Calculated properties

crystal, symmetry, case, method, result
TiRh2Si, I4/mmm, -, v2-sregTM, N(E) within ~0.4 eV of E_F 0.510 states/eV per atom
K2SrCr2O8, R-3m, p-type transport, HSE06 + SOC, maximum S²σ/τ at 300 K 9.5 ×10¹⁰ W/(m K² s); maximum S²σ/τ at 600 K 20 ×10¹⁰ W/(m K² s); maximum S²σ/τ at 900 K 23 ×10¹⁰ W/(m K² s)
Y3Ir2PtIn3, P-62m, -, DFT (r2SCAN), L* 73; a* coordinate in CIELAB color space -2; colour coordinate b* -7; chroma (C*_ab) 8
Mn5Co, P-62m, -, DFT-PBEsol, N(E) within ~0.2 eV of E_F 1.239 states/eV per atom